{"formula": "MgPtGe (magnesium platinum germanide)", "sg": "F-43m, cubic", "xc": "r2SCAN", "photon-energy span of the hyperbolic band [eV]": 0.00, "chroma C*": 35, "L* colour parameter": 90, "CIELAB a*": -6, "b* value": 35, "lowest plasma energy E_p over electric-field directions [eV]": 7.29}
{"formula": "Sc4Bi3Te (scandium bismuth telluride)", "sg": "Cmmm, orthorhombic", "xc": "r2SCAN", "photon-energy span of the hyperbolic band [eV]": 0.00, "chroma C*": 1, "L* colour parameter": 71, "CIELAB a*": 0.00, "b* value": -1, "lowest plasma energy E_p over electric-field directions [eV]": 3.22}